monoclinic Cd2Mg2Se3Te [C2] by PBEsol -> volume 28.7 Å3/atom
orthorhombic MoW3S8 [Imm2] by MACE-MPA-0+D3(BJ) (machine-learned potential) -> volume 18.0 Å3/atom
monoclinic C14H14BrNO4 [P21] by r²SCAN+SOC -> magnitude of the valence-band spin splitting 1 meV, spin splitting Δ_CB 0.00 meV
monoclinic Sr3B6O11F2 [P21] by r²SCAN -> Pugh's ratio B/G 1.88, speed of sound (longitudinal) 6.52 km/s, shear sound velocity 3.63 km/s, average sound velocity 4.05 km/s, Debye temperature θ_D 541 K, minimum lattice thermal conductivity κ_min 1.5 W m⁻¹ K⁻¹
triclinic C12H20 [P-1] by r²SCAN+rVV10 -> average QTAIM charge of C 0.01 e, average QTAIM charge of H -0.01 e
trigonal GaMo2Nb6 [P-3m1] by r²SCAN -> interband part of Im ε(ω) at a photon energy of 3 eV 23, interband part of Im ε(ω) at a photon energy of 5 eV 14
triclinic Pd2BiO4 [P-1] by HSE06+SOC -> smallest principal electron effective mass 0.59 m0, maximum electron effective mass m*_e,max over all directions 7.0 m0, electron DOS effective mass 2.9 m0, effective DOS N_c (T = 300 K) 1.2e+20 per cm³, effective mass of a hole (m*_h) 0.99 m0, smallest eigenvalue of the hole effective mass tensor 0.35 m0
Li4Be3P3O12Br sodalite by r²SCAN -> ν of the strongest IR band 1034 cm^-1, I_IR of the strongest band 5071 km/mol, total intensity of the IR-active modes 15731 km/mol, highest polar LO phonon frequency 1153 cm^-1
Sc2Hf2Zr5 [C2/m] by r²SCAN -> EFG V_zz (Sc) -1.10 ×10²¹ V/m², EFG asymmetry (Sc) 0.94, Sc quadrupolar coupling constant C_Q (absolute value) 5.86 MHz, highest zero-field quadrupole resonance frequency of the Sc nuclei 1.14 MHz, EFG V_zz (Hf) 5.35 ×10²¹ V/m², EFG asymmetry (Hf) 0.76
hexagonal PbCuSm [P63mc] by r²SCAN -> Pb 6p electron count per atom (filled states) 3.2, mean energy of the filled lead 6p states measured from the Fermi level -2.51 eV
rhombohedral BiCaO3 [R3], positive charge carriers (holes) by r²SCAN+SOC -> 600 K Seebeck coefficient when doped to 1e+18 carriers per cubic centimeter 757 μV K⁻¹, 600 K Seebeck coefficient when doped to 1e+19 carriers per cubic centimeter 559 μV K⁻¹, 600 K Seebeck coefficient when doped to 1e+20 carriers per cubic centimeter 361 μV K⁻¹, 600 K Seebeck coefficient when doped to 1e+21 carriers per cubic centimeter 164 μV K⁻¹
monoclinic Mo2Ti4C3S3 [C2/c] by HSE06 -> calculated E_g 0.00 eV
trigonal Mo2Ti6Zr [P-3m1] by r²SCAN -> local magnetic moment on Zr -0.15 Bohr magnetons, local magnetic moment on Mo -0.10 Bohr magnetons
tetragonal Zn2PdRu [P4/mmm] by PBEsol (remark: without LO-TO splitting) -> ω_max(Γ) 259 cm^-1
monoclinic MgTi2O10P2 [P21/c], substitutional Er impurity at the Mg site (ErMg) by r²SCAN with HSE06 band edges (remark: further charges may be stable) -> zero-phonon transition energy for hole capture by the q = 0 defect 3.90 eV, d_FC (hole capture, initial charge state 0) 0.92 eV, average phonon energy for hole capture in charge state 0 100 meV, S (Huang–Rhys, lower bound) for h⁺ capture at q = 0 9.2, classical barrier for nonradiative hole capture in charge state 0 2.40 eV, PL peak position for radiative hole capture by the 0 charge state 2.98 eV
ScMgPt4Ga2 [P4/mmm] by r²SCAN -> density of states at the Fermi level with spin-orbit coupling 0.27 per eV per atom